Simulation summary

With DFT (r2SCAN), we obtain for ZrPb [P4/mmm] a volume of the conventional unit cell of 47.38 Å³, a number of atoms in the cell of 2 and a volume per atom of 23.69 Å³.